DFT results

Compound & Space group & Functional & N(E$_F$) [per eV per atom] \\
\hline
Y-Ag-Zn compound YAgZn & No. 194 & r2SCAN & 0.76 \\